CaMg6VO8 (P4/mmm), at 300 K by r2SCAN+U -> phonon frequency at which cumulative κ_lat reaches 50% of the total 104 1/cm, phonon frequency at which cumulative κ_lat reaches 90% of the total 260 1/cm
cesium silver telluride CsAgTe (P6_3/mmc, no. 194) by SevenNet-l3i5 (machine-learned potential) -> lowest zone-center optical phonon frequency (negative if imaginary) 27.27 1/cm
thallium bismuth chloride TlBiCl6 (P312, no. 149), at the lattice parameters of InBiCl6 by HSE06+D3 -> lowest zone-center optical phonon frequency (negative if imaginary) 36.66 1/cm
Au4Zn2In intermetallic (R-3m, no. 166) by DFT (r2SCAN) -> imaginary part of the interband dielectric function at 0.5 eV 93, imaginary part of the interband dielectric function at 0.75 eV 64, imaginary part of the interband dielectric function at 1 eV 57, imaginary part of the interband dielectric function at 1.25 eV 32, imaginary part of the interband dielectric function at 1.5 eV 26, imaginary part of the interband dielectric function at 2 eV 11
LaAg2BiO2S2 (P4mm, no. 99) by DFT (r2SCAN) -> nearest-neighbour Bi–O distance 2.31 Å, nearest-neighbour La–O distance 2.40 Å, nearest-neighbour Ag–S distance 2.63 Å
bismuth tin sulfide Bi2Sn2S5 (P-3m1, no. 164) by r2SCAN+rVV10 and r2SCAN -> frequency of the most intense IR-active phonon 62 1/cm, highest infrared intensity among the vibrational modes 6562 km/mol, total infrared intensity 9566 km/mol, maximum polar LO phonon wavenumber 254 1/cm
MgHgSi2P4 (I-4, no. 82), substitutional O on the P site by r2SCAN with HSE06 band edges (remark: further charges may be stable) -> (−/+) level relative to the valence band maximum 1.33 eV, (−/+) level's depth below the conduction band minimum 0.86 eV
magnesium cobalt phosphide MgCo2P2 (I4/mmm, no. 139) by hybrid DFT (HSE06) -> calculated E_gap 0.00 eV
CdYAl intermetallic (P6_3/mmc, no. 194) by hybrid DFT (HSE06) -> volume 23.0 A^3/atom
orthorhombic perovskite barium titanate (010)/orthorhombic silver selenate (011) by r2SCAN+rVV10 -> work of separation W_sep 1.26 J m-2, shortest interatomic distance across the interface 2.30 Å, interfacial dipole -0.04 eV
platinum gallium antimonide Pt6GaSb (Fm-3m, no. 225) by DFT (r2SCAN) -> lowest zone-center optical phonon frequency (negative if imaginary) -54.24 1/cm
magnesium zinc oxide Mg3ZnO4 (Pmmm, no. 47), native Zn interstitial by r2SCAN with HSE06 band edges (remark: further charges may be stable) -> full width at half maximum of the emission band at 300 K for hole capture at charge +1 0.71 eV
Zr6AuGa (Pm-3) by DFT (r2SCAN) -> shear modulus of elasticity 59.1 GPa, E 151 GPa, Poisson's ratio ν 0.28, density 8.15 g/cm^3, bulk modulus −V(∂P/∂V) 113 GPa, universal elastic anisotropy index 0.26
CeAlCO (R-3m) by DFT (r2SCAN) -> net spin moment 0.01 μ_B/atom
Mn2ZrF8 (I-4) by r2SCAN+U (remark: has imaginary modes) -> min. phonon freq. (imag. as negative) -35 1/cm, highest phonon frequency ω_max 616 1/cm, ωLO,max at Γ 616 1/cm
calcium manganese titanium oxide CaMnTi2O6 (P4_2mc, no. 105) by r2SCAN+U -> root-mean-square displacement of calcium along the c axis at 298 K 0.069 Å, Ca RMS displacement ⊥ c at 298 K 0.093 Å, root-mean-square displacement of manganese along the c axis at 298 K 0.095 Å, Mn RMS displacement ⊥ c at 298 K 0.081 Å, root-mean-square displacement of titanium along the c axis at 298 K 0.064 Å, Ti RMS displacement ⊥ c at 298 K 0.063 Å
AgInSe2 (Pna21), holes by r2SCAN with spin–orbit coupling (remark: The undoped crystal's own electrons and holes change the coefficient by 10 μV/K or more up to 10¹⁸ per cm³ at 600 K and up to 10¹⁹ at 900 K, and the second set's often at heavier doping and lower temperature too. Those values, of which some even have their sign reversed, hang on the gap, and on giving electrons and holes the same relaxation time. r2SCAN usually makes a gap too narrow. HSE06 gives these bands a gap of 0.99 eV) -> maximum PF/τ at 300 K 5.4 ×10¹⁰ W/(m K² s), maximum PF/τ at 600 K 17 ×10¹⁰ W/(m K² s), maximum PF/τ at 900 K 27 ×10¹⁰ W/(m K² s)
BiCuS2 (Pnma) by r2SCAN+rVV10 with HSE06 band edges -> p-type pinning level above the valence band edge -0.04 eV, n-type doping limit (E_CBM − EF) 0.31 eV
magnesium manganese oxide Mg5Mn3O8 (R-3m, no. 166) by r2SCAN+U -> bulk elastic modulus 164 GPa
Y3Ni2Rh7 intermetallic (R-3m, no. 166) by DFT (r2SCAN) -> Y 4d partial density of states at the Fermi level per eV per Y atom 0.28, Ni 3d partial density of states at the Fermi level per eV per Ni atom 0.88, Rh 4d partial density of states at the Fermi level per eV per Rh atom 0.81
γ-tantalum oxide nitride, substitutional Si on the N site, most favourable growth environment for this defect, position 4i, (x, y, z) = (0.05, 0, 0.86) by r2SCAN with HSE06 band edges (remark: further charges may be stable) -> defect formation energy of the +1 charge state for EF at the valence band edge 3.80 eV, defect formation energy of the 0 charge state for EF at the valence band edge 6.87 eV, defect formation energy of the -1 charge state for EF at the valence band edge 9.63 eV
IrPtZnGa intermetallic (F-43m, no. 216) by DFT (r2SCAN) -> 450 nm reflectance 48 %, 550 nm reflectance 48 %, 633 nm reflectance 51 %, 650 nm reflectance 52 %
NbMn4Al intermetallic (F-43m, no. 216) by DFT (r2SCAN) -> nearest-neighbour Mn–Mn distance 2.40 Å, nearest-neighbour Mn–Al distance 2.84 Å, nearest-neighbour Nb–Mn distance 2.85 Å
rubidium lithium zinc oxide RbLiZn2O3 (P4_2/mnm, no. 136) by DFT (r2SCAN) -> electron Fröhlich parameter αe 1.73, polaron binding energy E_pol (electron) 93 meV, polaron effective mass m*p (electron) 0.47 m_0, αh 5.04, polaronic binding energy of a hole 285 meV, average ħω_LO 53 meV
PdPtAgIn (Pmmm) by DFT (r2SCAN) -> bulk elastic modulus 155 GPa
K6B2SbAsP2 (P1, no. 1) by SevenNet-l3i5 (machine-learned potential) -> shear sound speed (polycrystalline) 1.544 km/s, Debye temperature from elastic wave velocities 161.5 K
calcium nickel silicide CaNi4Si6 (I-42m, no. 121) by DFT (r2SCAN) -> imaginary part of the interband dielectric function at 0.5 eV 40, imaginary part of the interband dielectric function at 0.75 eV 48, imaginary part of the interband dielectric function at 1 eV 34, imaginary part of the interband dielectric function at 1.25 eV 24, imaginary part of the interband dielectric function at 1.5 eV 17, imaginary part of the interband dielectric function at 2 eV 14
In4GaSb5 (I-4), +2.25% shear strain between [001] and [100] by DFT (PBEsol) -> ΔE vs. the undeformed cell 1.327 meV per atom, stress in shear 0.609 GPa
PdPtAuZn (F-43m) by DFT (r2SCAN) -> DOS at EF with SOC 0.28 per eV per atom
cesium rubidium lithium fluoride Cs2Rb3LiF6 (C2, no. 5) by DFT (r2SCAN) -> volume 22.6 A^3/atom
bismuth scandate/Pb0.5Ba0.5HfO3 heterojunction, (001) orientation, at the in-plane lattice constant of BiScO3 by a dielectric-dependent hybrid with spin–orbit coupling (remark: this method failed a lab check: barrier for electrons) -> Ec(second layer) - Ec(first layer) 0.091 eV
lanthanum nickel silicide La3Ni2Si3 (Cmcm, no. 63) by DFT (r2SCAN) -> plasma energy 2.76 eV, root-mean-square Fermi velocity 3.58 ×10⁵ m/s, λ × ρ0 24.1 ×10⁻¹⁶ Ω m², lowest plasma frequency ωp 2.20 eV, maximum plasma energy ħω_p 3.50 eV, product of resistivity and electron mean free path along the most favourable axis 15.3 ×10⁻¹⁶ Ω m²